Simulation summary

formula  space group  case  theory  remark  result
BiInS3  P2_1/m  -  GGA-PBEsol  -  unit-cell edge length a 6.553 Å; cell length b 3.873 Å; unit-cell edge length c 9.856 Å; mass density 5.577 g/cm^3; nearest-neighbor distance averaged over all atoms 2.636 Å; lattice parameter β (conventional cell) 90.41 °
C14H12N2O4  P-1  -  r2SCAN+rVV10  -  average Bader volume of C 9.3 Å^3; average Bader volume of H 5.0 Å^3; average Bader volume of O 17.1 Å^3; average Bader volume of N 14.1 Å^3
Pb4CdS3Se2  I4mm  (110) biaxial strain, ε = +2.25%  r²SCAN  -  frequency of the lowest Γ-point optical mode (negative values denote imaginary frequencies) -66.78 cm-1
CsBr2F  P4/mmm  -  G0W0 from r2SCAN  -  quasi-particle gap from single-shot GW 4.65 eV
Eu11Cd6Sb12  C2/m  -  r2SCAN+rVV10  -  average Bader volume of Eu 22.3 Å^3; average Bader volume of Cd 23.5 Å^3; average Bader volume of Sb 40.7 Å^3
Mg8Ag2In  Imm2  -  r²SCAN  -  volume-normalized absorption cross section of a small nanosphere in water (400–700 nm) 8.4 μm²/μm³; volume-normalized absorption cross section of a small nanosphere in water (700–1350 nm) 2.5 μm²/μm³
Ag(001) on KTaO3(110) (cubic perovskite structure)  -  -  r2SCAN+rVV10  -  interfacial distance 2.12 Å
C2H8MgN2O4S2  P21/c  at 8 GPa  r2SCAN+rVV10  -  effective mass of electrons 1.13 m₀
Ag2MnBr6  Pnnm  -  r2SCAN+U+rVV10  -  4d orbital population per Ag atom (occupied states) 9.7; normalized first moment of the occupied Ag 4d projected density of states about E_F -3.35 eV; 3d orbital population per Mn atom (occupied states) 5.2; normalized first moment of the occupied Mn 3d projected density of states about E_F -3.71 eV; 4p orbital population per Br atom (occupied states) 5.4; normalized first moment of the occupied Br 4p projected density of states about E_F -2.36 eV
Zr4Rh3Cu  Pmmm  -  r²SCAN  -  atomic volume 17.6 Å³/atom
W5Mo4  I4/mmm  -  r²SCAN  -  Mo–Mo nearest-neighbor distance 2.74 Å; W–W nearest-neighbor distance 2.74 Å
EuAsO2Cl  P2_1/m  -  r²SCAN  -  b-axis hole effective mass 27 m₀
TlLuGeS3  P21/m  -  r2SCAN+rVV10  -  hull distance 33 meV atom⁻¹; E_coh 4.57 eV/atom; mass density 5.98 g/cm^3; formation energy per atom including spin-orbit coupling -1.171 eV/atom
C10H18MgN12O6  P-1  -  r2SCAN+rVV10  -  zz component of the Mg electric-field-gradient tensor in its principal axis system -0.32 ×10²¹ V/m²; η_Q(Mg) 0.53; magnitude of e²qQ/h at the Mg site 1.53 MHz; highest ν_NQR(Mg) 0.436 MHz
Au (110)/Y2Ti2O7 (110) stack  -  -  r2SCAN+rVV10  this method failed a lab check: work of separation  work of separation (WoS) 0.69 J/m²
calcium scandate (CaSc2O4)  Cmcm  -  r²SCAN  -  vibrational frequency with the highest IR intensity 293 cm-1; integrated intensity of the strongest infrared absorption band 2307 km/mol; total IR intensity 7145 km/mol; maximum polar-mode LO frequency ω_LO 714 cm-1